DFT results

Formula	Theory	Remark	Hole barrier from the lower sheet into the upper [eV]
MoTe2/GaTe bilayer	r²SCAN+rVV10 with HSE06 band edges	this method failed a lab check: barrier for holes	-0.553
GaSe on HfS2	r²SCAN+rVV10 with HSE06 band edges	this method failed a lab check: barrier for holes	-0.533